DFT results

Crystal & Space group & Theory & Remark & Heat of formation [eV atom⁻¹] \\
\hline
Pb2Sn2MgCdS6 & C2 & HSE06 & doubtful: it includes the strain energy of another functional's geometry & -0.6 \\
ZrSc$_{2}$O & P6$_{3}$/mmc & HSE06 & doubtful: it includes the strain energy of another functional's geometry & -1.5 \\